monoclinic AgCuFeF6 [C2/c] was studied in r²SCAN+U, where its electron effective mass equals 44.00 mₑ.

Within HSEsol, a freestanding sheet of trigonal MgMn2O8 [P-3m1] (1L) (remark: doubtful) is found to have an electron effective mass of 4.56 mₑ.

Within PBEsol, rhombohedral ScIn3AlN5 [R3m] is found to have an electron effective mass of 0.12 mₑ.

Within r²SCAN+D4, rhombohedral LiCa2AgF6 [R3] is found to have an electron effective mass of 0.66 mₑ.

Within r²SCAN, trigonal LaCu2InO4 [P-3m1] is found to have an electron effective mass of 0.48 mₑ.

triclinic MgCrP2O7 [P-1] was studied in r²SCAN+U, where its electron effective mass equals 3.20 mₑ.

Within LDA, monoclinic Sn2Pb2STe2Se [Pm] (remark: doubtful) is found to have an electron effective mass of 0.20 mₑ.

ZrICl [P1] (P1 order) was studied in r²SCAN+D3(BJ) (remark: doubtful), where its electron effective mass equals 0.92 mₑ.

KHClI [Pm] was studied in PBEsol, where its electron effective mass equals 0.40 mₑ.

Within PBEsol, monoclinic AgHg2ScSe3S [Cm] is found to have an electron effective mass of 0.19 mₑ.

Within r²SCAN+rVV10, monoclinic Cs2Pm2ZrS6 [C2/m] is found to have an electron effective mass of 0.72 mₑ.

tetragonal BaSrMgS2I2 [I4mm] was studied in PBEsol+D3, where its electron effective mass equals 0.41 mₑ.

triclinic C24H20Mn3N10O10 [P-1] was studied in r²SCAN+rVV10, where its electron effective mass equals 7.10 mₑ.

Within r²SCAN, monoclinic V2Ir2GeSi [Pm] is found to have an electron effective mass of 0.47 mₑ.

triclinic AuO(OH) [P-1] was studied in r²SCAN, where its electron effective mass equals 1.10 mₑ.

Within mTASK, tetragonal Mg2CdHgSe4 [I-42m] is found to have an electron effective mass of 0.23 mₑ.

Within r²SCAN+rVV10, monoclinic C16H12N8Zn [C2/c] is found to have an electron effective mass of 23.00 mₑ.

Within mBJ, trigonal NaLi2ScP2 [P-3m1] is found to have an electron effective mass of 0.71 mₑ.

Within PBEsol, HfZrSiO6 [I4mm] (on the lattice of HfZrTiO6) is found to have an electron effective mass of 0.25 mₑ.

Within r²SCAN, β-LiErO2 is found to have an electron effective mass of 0.47 mₑ.

Within LDA, monoclinic C5Cl3MnO5Sn [P21/c] is found to have an electron effective mass of 1.62 mₑ.

Within BLYP, trigonal RbLiSnCl6 [P312] is found to have an electron effective mass of 1.02 mₑ.

Within HSE06, trigonal BaHfN2O8 [P-3] (remark: doubtful) is found to have an electron effective mass of 3.08 mₑ.

K2Hf(AsO4)2 [P-3] was studied in r²SCAN, where its electron effective mass equals 0.53 mₑ.

rhombohedral In3Al2P4As [R3m] was studied in optB88-vdW, where its electron effective mass equals 0.10 mₑ.

C9H5O5Re [P-1] was studied in r²SCAN+rVV10, where its electron effective mass equals 6.90 mₑ.

MnGa2S4 [I-42m] was studied in r²SCAN, where its electron effective mass equals 0.36 mₑ.

Within r²SCAN+rVV10, hexagonal BaCdOSe [P63mc] is found to have an electron effective mass of 0.23 mₑ.

Within r²SCAN+rVV10, CaPb2SnSe4 [P2/m] is found to have an electron effective mass of 0.14 mₑ.

triclinic C6H2B2Cl2O4 [P-1] (under 4 GPa) was studied in r²SCAN+D4, where its electron effective mass equals 1.31 mₑ.

rhombohedral Li7VO6 [R3] was studied in PBEsol (remark: doubtful), where its electron effective mass equals 2.12 mₑ.

Within N12, monoclinic CAsF5N2OS2 [P21/c] (remark: doubtful) is found to have an electron effective mass of 7.66 mₑ.